MACE-MPA-0 (machine-learned potential) gives Cu substituting for Ga in YRhInGa4 in P4/mmm (1 in 16) a substitution energy E_sub of 0.7 eV.